Calculations on orthorhombic Ag2AlGaSc2 (space group Amm2) with PBEsol (remark: doubtful: the cell and its end members may not have kept one structure) yield an energy of mixing from ScAgGa and ScAgAl in the P-6m2 structure of -1.314 meV/atom.